Calculations on Ba2SrS3 in P-3m1 with r2SCAN+rVV10 yield an elastic modulus c11 of 84.0 GPa, an elastic modulus c12 of 26.3 GPa, an elastic modulus c13 of 35.1 GPa, an elastic modulus c33 of 78.2 GPa, an elastic modulus c44 of 38.4 GPa and an elastic modulus c14 of 12.2 GPa.

Calculations on Ru4AlGe3 in P4/mmm with r2SCAN meta-GGA yield a plasma frequency of 6.01 eV, a √⟨v_F²⟩ of 9.09 ×10⁵ m/s, a ρ0λ product of 12.8 ×10⁻¹⁶ Ω m², a minimum unscreened plasma frequency of 5.27 eV, a largest principal plasma frequency of 6.35 eV and a ρλ along the most favorable axis of 11.6 ×10⁻¹⁶ Ω m².

With r2SCAN meta-GGA, we obtain for a (0001)-oriented Cr2P surface in P-62m, no. 189 (Cr3P-terminated, with Cr3P2 beneath) a work function of 3.7 eV.

With r2SCAN meta-GGA, we obtain for Pd8V2Ge in Immm, no. 71 a V-3d N(EF) per eV per V atom of 1.92, a Pd-4d N(EF) per eV per Pd atom of 0.30, a Ge-4s N(EF) per eV per Ge atom of 0.049 and a Ge-4p N(EF) per eV per Ge atom of 0.16.

With r2SCAN+rVV10, we obtain for SnGeTe3 in P-31m, no. 162 a phonon free energy Fph(50 K) of 19 meV per atom, a phonon free energy Fph(100 K) of 11 meV per atom, a phonon free energy Fph(200 K) of -20 meV per atom, a phonon free energy Fph(298 K) of -62 meV per atom, a phonon free energy Fph(600 K) of -234 meV per atom and a phonon free energy Fph(1000 K) of -523 meV per atom.

Calculations on Sm4O4Se3 in Amm2 with r2SCAN+SOC yield an intrinsic Seebeck coefficient at 900 K of -328 uV/K.

Calculations on C9H11NO3 in P1 with GW (G0W0 from r2SCAN) yield a calculated energy band gap of 6.0 eV.

Calculations on Ru4VSc3 in R-3m, no. 166 with r2SCAN meta-GGA yield a formation energy from the elements of -0.6 eV/atom.